Simulation summary

La2ZnIn3 (space group Pmm2) | r2SCAN | real part of the dielectric constant at a wavelength of 633 nm: -3.2 | imaginary part of the relative permittivity at 633 nm: 18
AcPdPt2Ga2 (space group P-3m1) | r2SCAN | real part of the dielectric constant at a wavelength of 633 nm: -4.5 | imaginary part of the relative permittivity at 633 nm: 15